Calculated properties

* TiGa2Al3 in P-4m2, tetragonal: PBEsol+DMFT largest screened d-shell local moment in the paramagnetic phase 0.106 μ_B, maximum equal-time d-shell moment 1.664 μ_B, quasiparticle mass enhancement 1.070
* NbCo2Rh in P4/mmm, tetragonal: r2SCAN average Bader charge of Nb 1.30 e, average Bader charge of Co -0.21 e, average Bader charge of Rh -0.88 e
* La2MgAu4Si3 in P-4m2, tetragonal: r2SCAN volume-normalised absorption cross-section of a small spherical particle in water over 400–700 nm 16 μm²/μm³, volume-normalised absorption cross-section of a small spherical particle in water over 700–1350 nm 7.7 μm²/μm³
* Y2Ir2Sn in C2/c, monoclinic: r2SCAN magnetization M 0.0 Bohr magnetons per atom
* Y3Au4Al2 in C2/m, monoclinic: r2SCAN Y-4d N(E_F) per eV per Y atom 0.69, Au-5d N(E_F) per eV per Au atom 0.069, Al-3p N(E_F) per eV per Al atom 0.45
* GaAl3N2P2 in P3m1, trigonal, (11-20) biaxial strain, ε_∥ = +1.5%, ε_⊥ = 0: OFR2 strain-induced change in total energy 5.820 meV per atom, average in-plane stress (tensile positive) 3.962 GPa
* ReTe2Cl12 in P-1, triclinic: r²SCAN+rVV10 distance to the convex hull 0.0 meV per atom, E_coh 2.77 eV atom⁻¹, mass density 3.56 g/cm3, energy of formation including the spin-orbit interaction -0.839 eV atom⁻¹
* Sr2Au3Zn4Al in P-4m2, tetragonal: r2SCAN electronic DOS at the Fermi energy 0.48 per eV per atom
* K4CrPu3S8 in R-3m, rhombohedral: r²SCAN+rVV10 shortest Cr–S bond length 2.57 angstrom, shortest Pu–S bond length 2.77 angstrom, shortest K–S bond length 3.12 angstrom
* Nb5MnRh4 in P4/mmm, tetragonal: PET-OMat-S (machine-learned potential) (remark: doubtful: the cell is unstable against strain in DFT) K_0 209 GPa
* chalcopyrite LiGaTe2: HSE06 calculated min. direct gap 2.56 eV, calculated energy gap including spin-orbit interaction 2.21 eV; vs observed: band gap 2.31 eV (chalcopyrite)
* FeSb2O6 in P42/mnm: r2SCAN on-site magnetic moment m_Fe 3.54 μ_B